Eliashberg theory (on r2SCAN's linear response, with PBEsol's spin-orbit correction) gives La3BiO (Pm-3m) a γ (r2SCAN, with SOC correction if any) of 26.86 mJ/(mol K²), an anisotropic Eliashberg T$_c$ (r2SCAN, with any spin-orbit correction) of 8.7 K, a λ$_{ep}$ (r2SCAN, with any SOC correction) of 1.25, a superconducting critical temperature T$_c$ (isotropic Migdal–Eliashberg, r2SCAN, with any spin–orbit coupling correction) of 8.5 K, a relative spread of the superconducting gap over the Fermi surface (r2SCAN, with any SOC correction) of 21 % and a clean-limit λ$_L$ (r2SCAN, SOC-corrected where applicable) of 59 nm.
DFT (r2SCAN) gives Li$_2$MnS$_2$ (Ibam, No. 72) an electron density-of-states effective mass of 5.3 m_e, an effective DOS N$_c$ (T = 300 K) of 3.1e+20 per cm³, a ΔE to next CB (same spin) of 0.06 eV, a hole effective mass of 2.9 m_e, a density-of-states mass m$_d$* for holes of 5.5 m_e and an effective density of states at the valence band edge at 300 K of 3.2e+20 per cm³.
DFT (r2SCAN) predicts that YFeGa$_5$ (P4/mmm, No. 123) has a bulk elastic modulus of 84 GPa.
r2SCAN+rVV10 predicts that InGaSeS$_2$ (Cmc2$_1$, No. 36) (at 600 K) has a median v$_g$ (heat carriers, highest-κ direction) of 1.7 km s⁻¹ and a κ-weighted median phonon lifetime for transport along the most conductive direction of 11 ps.
DFT (r2SCAN) predicts that SrLa$_2$Ni$_4$Ga$_2$ (C2/m, No. 12) has a shear elastic modulus of 24.3 GPa, a Young's modulus E of 65.9 GPa, a Poisson's ratio (μ) of 0.36, a theoretical density of 6.87 g/cm^3, a modulus of hydrostatic compression of 76.8 GPa and a universal anisotropy index A^U of 1.4.
AM05 gives ZnTe (P63mc) (-1% biaxial strain in the (0001) plane) a strain energy of 2.059 meV atom⁻¹ and a mean biaxial stress (tension positive) of -1.073 GPa.
PET-OMAD-S (machine-learned potential) gives MgPb$_7$Se$_8$ (C2/m, No. 12) a Hill shear modulus of 22.64 GPa, a VRH Young's modulus of 58.69 GPa, a Poisson's ratio (Voigt–Reuss–Hill average) of 0.296, a longitudinal wave velocity of the polycrystalline aggregate of 3.131 km s⁻¹, an aggregate shear-wave velocity V$_S$ of 1.685 km s⁻¹ and a Debye temperature Θ$_D$ from the average sound velocity of 185.7 K.
r2SCAN with HSE06 band edges gives a vacancy on the hydrogen sublattice in K$_2$(OH)Br (P2$_1$/m, No. 11) (in the growth that favours it most) (remark: further charges may be stable) a formation energy E$_f$ of the defect with charge 0 for a Fermi level at the top of the valence band of 0.75 eV and a formation energy E$_f$ of the defect with charge -1 for a Fermi level at the top of the valence band of 4.20 eV.